Computed values

## AlLa3O in Pm-3m, +1.12% shear strain between [110] and [001]
r2SCAN results
electron-phonon coupling strength λ: 0.300
300 K electron mean free path: 8.337 nm

## InZr6Si in Pm-3
PBEsol results
remark: doubtful
electron-phonon coupling strength λ: 1.008
300 K electron mean free path: 1.262 nm

## Nb2TiC2 in Immm
r2SCAN results
electron-phonon coupling strength λ: 0.407
300 K electron mean free path: 5.739 nm

## Mg2Ir2Al in Immm
r2SCAN results
electron-phonon coupling strength λ: 0.214
300 K electron mean free path: 14.71 nm